{"compound": "GeSnO₂", "space_group": "#99", "method": "LDA", "unit cell volume (16 atoms) [Å³]": 242.7}
{"compound": "Pb3HfTi2O9", "space_group": "P4/mmm", "method": "PBEsol", "volume of the conventional unit cell [Å³]": 190.0, "number of atoms in the cell": 15}